DFT results

Crystal	Case	Method	Remark	Hubbard correlation energy U_eff of the center with charge 0 [eV]
In–Ga–Zn–O glass (14.3 at.% In, 14.3 at.% Ga, 14.3 at.% Zn and 57.1 at.% O)	interstitial Pt (Pt_i), ⟨…⟩ over sites	HSE06	this method failed its lab check; a learned potential made the glass; only 2 of 6 sites gave a value	1.23